crystal, symmetry, theory, result
tetragonal yttrium oxide fluoride, -, DFT (LDA), unit cell volume (Z = 2) 75.97 Å³; volume per atom 12.66 Å³
NaH3SO5, "Cc, No. 9", DFT-PBEsol, cell volume 431.0 Å³; number of atoms in the cell 40
Fe2MgO6, "P-31m, No. 162", DFT-r2SCAN, conventional cell volume (Z = 1) 87.39 Å³; volume per atom 9.710 Å³
ZnCu, "R-3m, No. 166", DFT (LDA), cell volume (hexagonal axes) 71.66 Å³; number of formula units Z 3
In3AlBa2Se4Te4, "Pm, No. 6", r2SCAN+D3(BJ)-ATM, volume of the unit cell 481.0 Å³; number of atoms in the cell 14; volume per atom 34.35 Å³
L12 Pt3Ni, Pm-3m, r2SCAN+rVV10, volume of the unit cell 56.85 Å³; number of atoms in the cell 4
Na5AuAs2, P63/mmc, r2SCAN+rVV10, cell volume 391.5 Å³; number of formula units Z 2
CrZn13O14, "P1, No. 1", DFT-PBEsol, conventional cell volume 331.8 Å³; number of atoms in the cell 28; volume per atom 11.85 Å³
AuZr, "P4/mmm, No. 123", EAM (force field), unit-cell volume 42.45 Å³; number of formula units Z 1
Bi2NiS5, P-1, r2SCAN+rVV10, unit cell volume (16 atoms) 377.8 Å³
HgIn2PbCl4, C2/m, SOGGA, cell volume (Z = 2) 441.8 Å³; volume per atom 27.61 Å³
holmium lithium fluoride, "I4_1/a, No. 88", r2SCAN+rVV10, unit cell volume 276.2 Å³; number of formula units Z 4
CdNa2O2, "I4_1/acd, No. 142", DFT-r2SCAN, unit cell volume 567.6 Å³; number of formula units Z 8
CsPb7, R-3m, DFT-PBEsol, "unit-cell volume (hexagonal axes, Z = 6) 1707 Å³; volume per atom 35.57 Å³"
Pb2GeSi3C3Sn3, "Cm, No. 8", DFT-r2SCAN, conventional cell volume (24 atoms) 515.7 Å³; volume per atom 21.49 Å³
NaTl-type InLi, -, DFT-r2SCAN, volume of the conventional unit cell (16 atoms) 318.2 Å³
molybdenum diarsenide, "C2/m, No. 12", DFT-PBEsol, conventional cell volume (12 atoms) 199.2 Å³; volume per atom 16.60 Å³
sodium triniobate, "Pmmn, No. 59", DFT-HSE06, cell volume V (Z = 2) 342.5 Å³
SbCl3, R-3c, DFT-r2SCAN, "cell volume V (hexagonal axes, 24 atoms) 685.7 Å³; volume per atom 28.57 Å³"
FeMnGe4, "P4/nbm, No. 125", DFT-r2SCAN, unit cell volume (Z = 2) 178.4 Å³; volume per atom 14.87 Å³
Al16In15TcSb31Se, "Cm, No. 8", r2SCAN+rVV10, volume of the conventional unit cell (Z = 2) 4031 Å³
CaScSi2, Amm2, DFT-r2SCAN, unit cell volume 165.4 Å³; number of atoms in the cell 8
Ga2Rh2RuMn, "Cm, No. 8", SevenNet-l3i5 (machine-learned potential), volume of the unit cell (24 atoms) 332.9 Å³
Ag3B2, "P2_1/c, No. 14", DFT-r2SCAN, unit cell volume (80 atoms) 1057 Å³
Y2SrBaF10, "C2/m, No. 12", PET-MAD-S 1.6 (machine-learned potential), unit-cell volume 574.9 Å³; number of formula units Z 2
Pt2Sn2S7Se, "Cm, No. 8", r2SCAN+D3(BJ), cell volume (24 atoms) 520.7 Å³; volume per atom 21.70 Å³
NbZrS3Te, "P3m1, No. 156", rVV10, conventional cell volume (6 atoms) 141.7 Å³; volume per atom 23.62 Å³
Sn11Pd12ZrLa12, "Amm2, No. 38", DFT-r2SCAN, unit cell volume 3486 Å³; number of atoms in the cell 144
L12 Pd3Au, "Pm-3m, No. 221", r2SCAN+rVV10, cell volume V (4 atoms) 61.23 Å³
Suzuki-type MgLi6Cl8, -, DFT-r2SCAN, volume of the conventional unit cell (Z = 4) 1082 Å³
CoNd2C, "Immm, No. 71", DFT-r2SCAN, cell volume V 183.8 Å³; number of atoms in the cell 8
NiMn, Pmmn, DFT-PBEsol, unit cell volume 41.12 Å³; number of formula units Z 2